| crystal | symmetry | case | method | lowest formation energy of an A$_B$ + B$_A$ antisite defect pair [eV] |
|---|---|---|---|---|
| AlPt$_3$Fe$_2$ | C2/m, no. 12 | elements: metals | r2SCAN | 0.09 |
| alpha-bismuth tetratitanate | - | - | r2SCAN | 2.77 |
| AlNaGe | R$\bar{3}$m, no. 166 | elements: metals | r2SCAN | 1.47 |
| Ni3Sn-type LaAl3 | P63/mmc | elements: metals | PBEsol | 3.47 |
| MnCu$_5$Se$_4$ | Imma, no. 74 | elements: metals | r2SCAN | 0.10 |
| PtGeTe | P2$_1$3, no. 198 | - | r2SCAN | 0.57 |